Task: estimate the r2SCAN result for monoclinic Zn₁₂Pd₅Ca₂ in Cm, no. 8.
Answer: volume of the conventional unit cell (38 atoms) 606.9 Å³

Q: What does r2SCAN give for cubic HfMg₆S₈ in Fm3̄m, no. 225?
A: The unit-cell volume is 1134 Å³ and the number of atoms in the cell is 60.

Task: estimate the rigid-ion Morse (force field) result for BaSrTi2O6 in P4mm (remark: doubtful).
Answer: unit cell volume (10 atoms) 124.5 Å³ and volume per atom 12.45 Å³

Task: estimate the r2SCAN result for hexagonal LaSc in P6̄m2, no. 187.
Answer: unit cell volume 61.43 Å³ and number of atoms in the cell 2

Q: What does HSEsol give for triclinic Sn₇Cs₂₄As₂Te₂₃ in P1, no. 1?
A: The cell volume is 2556 Å³ and the number of atoms in the cell is 56.

Q: What does vdW-DF-cx give for tetragonal Mn₂B in I4/mcm, no. 140?
A: The cell volume V is 103.3 Å³, the number of atoms in the cell is 12 and the volume per atom is 8.610 Å³.

Q: What does r2SCAN give for tetragonal CdPb₆Te₇ in I4/mmm, no. 139?
A: The unit cell volume is 952.1 Å³, the number of formula units Z is 2 and the volume per atom is 34.00 Å³.

Q: What does TM give for monoclinic Mg₃CaSe₄ in Cm, no. 8?
A: The unit cell volume is 446.4 Å³ and the number of formula units Z is 2.